Simulation summary

crystal & space group & system & method & result \\
\hline
ordered Cd0.6Hg0.4S0.2Te0.8(11-20) surface & R3m & slab thickness = 9.0 Å & DFT-HSE06 & mean distance to the nearest neighbour 2.702 Å; distance between the film's outermost nuclei 7.542 Å; shortest distance between two atoms 2.502 Å \\
ordered MnFe2Ge0.5Si0.5 & P-4m2 & - & DFT-r2SCAN & volume 12.0 Å³ per atom \\
Ba2CaP2 (barium calcium phosphide) & P21/c & - & DFT-HSE06 & computed band gap 2.18 eV \\
TiRhZn6 intermetallic & P-6m2 & - & DFT-r2SCAN & volume 13.9 Å³ per atom \\
W3Sn2 intermetallic & P4/mmm & - & DFT-r2SCAN & volume 19.6 Å³ per atom \\
Ba2Pt3Zn6 & P-62m & (10-10) surface, 6.8 Å film & DFT-PBEsol & work function 2.84 eV \\
BaCO3 & C2/m & - & DFT-r2SCAN & electrons per atom (filled shells, Ba 5p) 6.0; band centre from the valence band top (filled shells, Ba 5p) -10.74 eV; electrons per atom (filled shells, C 2p) 1.4; band centre from the valence band top (filled shells, C 2p) -5.73 eV; electrons per atom (filled shells, O 2p) 4.9; band centre from the valence band top (filled shells, O 2p) -2.95 eV \\
C9H7P3 & P-1 & -1% (001) biaxial strain & r²SCAN+D3(BJ) & mean electron mass 1.62 electron masses \\
SbB4As3O16 & P-4 & neutral O vacancy & DFT-r2SCAN & change of the net moment by a vacancy 0.00 μB \\
AgCuHgSiS4 & I-4 & - & DFT-r2SCAN & field gradient Vzz (Cu) -1.97 ×10²¹ V/m²; field gradient's asymmetry (Cu) 0.00; quadrupole coupling size (Cu) 10.5 MHz; highest NQR line (Cu) 5.23 MHz \\
Cr6Ru & P21/m & - & DFT-r2SCAN & volume 13.2 Å³ per atom \\
NaAlTa(PO4)3 & R3c & - & DFT-r2SCAN & field gradient Vzz (Na) -1.01 ×10²¹ V/m²; field gradient's asymmetry (Na) 0.00; quadrupole coupling size (Na) 2.55 MHz; highest NQR line (Na) 1.28 MHz; field gradient Vzz (Al) -0.062 ×10²¹ V/m²; field gradient's asymmetry (Al) 0.00 \\